When O on Br's site in BaThBr6 in Pmma (site 4i at 0.07 0 0.86, in the growth that favours it most) is calculated with r2SCAN+rVV10 with HSE06 band edges, the ΔHf (EF = E_VBM + Eg/2) is 0.84 eV.
We ran r2SCAN+rVV10 with HSE06 band edges on Si at the B position in boron thiophosphate (BPS₄) in I222 (in the growth that favours it most) and found that its ΔHf (EF = E_VBM + Eg/2) is 1.13 eV.
When Al at the Si position in HgAg₂SiS₄ in Pmn2₁ (in the growth that favours it most) is calculated with r2SCAN with HSE06 band edges (remark: further charges may be stable), the ΔHf (EF = E_VBM + Eg/2) is 0.30 eV.
When the Al vacancy in AlInSb₂ in R3m (in the growth that favours it most) is calculated with r2SCAN+rVV10 with HSE06 band edges, the ΔHf (EF = E_VBM + Eg/2) is 1.59 eV.
We ran r2SCAN with HSE06 band edges on Co on Sn's site in rutile SnO2 in P42/mnm (in the growth that favours it most) (remark: further charges may be stable) and found that its ΔHf (EF = E_VBM + Eg/2) is 1.84 eV.
When Se on S's site in FePS in P21/c (in the growth that favours it most) is calculated with r2SCAN with HSE06 band edges (remark: further charges may be stable), the ΔHf (EF = E_VBM + Eg/2) is 0.51 eV.
When K on the Bi site in Bi₄KF₁₃ in I4̄ (in the growth that favours it most) is calculated with r2SCAN with HSE06 band edges (remark: further charges may be stable), the ΔHf (EF = E_VBM + Eg/2) is -2.24 eV.
When Ir on Ge's site in zinc-blende GeSi in F-43m (in the growth that favours it most) is calculated with r2SCAN with HSE06 band edges, the ΔHf (EF = E_VBM + Eg/2) is 1.92 eV.
When interstitial S in NaErS2 in R-3m (in the growth that favours it most) is calculated with r2SCAN with HSE06 band edges, the ΔHf (EF = E_VBM + Eg/2) is 1.77 eV.
When H at the O position in α-aluminium oxide in R3̄c (in the growth that favours it most) is calculated with r2SCAN with HSE06 band edges (remark: further charges may be stable), the ΔHf (EF = E_VBM + Eg/2) is 0.80 eV.
When Hg on the Mg site in Hg₂MgS₃ in Cmc2₁ (in the growth that favours it most) is calculated with r2SCAN+rVV10 with HSE06 band edges, the ΔHf (EF = E_VBM + Eg/2) is 0.06 eV.
We ran r2SCAN with HSE06 band edges on Mg at the Cu position in Zn₄Cu₂Sr₉O₁₄ in C2/m (in the growth that favours it most) (remark: further charges may be stable) and found that its ΔHf (EF = E_VBM + Eg/2) is 2.30 eV.